compound	space group	case	theory	lattice thermal conductivity (a) [W/(m K)]	lattice thermal conductivity (b) [W/(m K)]	lattice thermal conductivity (c) [W/(m K)]
praseodymium orthoborate	Pnma, No. 62	T = 300 K	r²SCAN	4.2	4.1	4.3